Simulation summary

barium samarium platinum oxide (BaSm2PtO5) [P4/mbm, No. 127], nitrogen-on-oxygen substitution, site 8k at 0.36 0.86 0.26, in the growth that favours it most by r2SCAN with HSE06 band edges -> formation energy with Fermi level in mid gap 2.91 eV
InN [F-43m], Zr on In's site, in equilibrium with the phases into which the crystal would decompose by r2SCAN with HSE06 band edges (remark: further charges may be stable; Its formation energy is below zero at every Fermi level, so either the crystal takes up this defect in bulk, or a competing phase that would limit it isn't listed) -> formation energy with Fermi level in mid gap -0.88 eV
barium vanadium oxide (BaV8O21) [P-1, No. 2], interstitial barium, in the growth that favours it most by r2SCAN with HSE06 band edges (remark: further charges may be stable) -> formation energy with Fermi level in mid gap -1.98 eV
tetragonal erbium pyrogermanate, interstitial germanium, in the growth that favours it most by r2SCAN with HSE06 band edges (remark: further charges may be stable) -> formation energy with Fermi level in mid gap 3.02 eV
Ba2SiSe4 [P21/m, No. 11], interstitial selenium, in the growth that favours it most by r2SCAN+rVV10 with HSE06 band edges -> formation energy with Fermi level in mid gap 1.07 eV
lead uranate [Pbcm, No. 57], bismuth-on-lead substitution, in the growth that favours it most by r2SCAN with HSE06 band edges (remark: further charges may be stable) -> formation energy with Fermi level in mid gap 0.11 eV
clinosafflorite (cobalt diarsenide), sulfur-on-arsenic substitution, site 4e at 0.16 0.13 0.83, in the growth that favours it most by r2SCAN with HSE06 band edges -> formation energy with Fermi level in mid gap 0.14 eV
Ca2Sb2S5 [P21/c, No. 14], calcium antisite on the antimony site, site 4e at 0.38 0.66 0.95, in the growth that favours it most by r2SCAN+rVV10 with HSE06 band edges (remark: further charges may be stable) -> formation energy with Fermi level in mid gap 0.62 eV
La3CuGeSe7 [P63, No. 173], lanthanum antisite on the germanium site, in the growth that favours it most by r2SCAN+rVV10 with HSE06 band edges -> formation energy with Fermi level in mid gap 2.07 eV
Mg2CdS3 [Fdd2], In on Cd's site, in the growth that favours it most by r2SCAN with HSE06 band edges (remark: further charges may be stable) -> formation energy with Fermi level in mid gap -0.35 eV
ScAlCO [P63mc, No. 186], magnesium-on-scandium substitution, in the growth that favours it most by r2SCAN with HSE06 band edges -> formation energy with Fermi level in mid gap 0.84 eV
ordered Hf0.5Ti0.5O2 [P-1, No. 2], hydrogen interstitial defect, in the growth that favours it most by r2SCAN with HSE06 band edges (remark: further charges may be stable) -> formation energy with Fermi level in mid gap 0.22 eV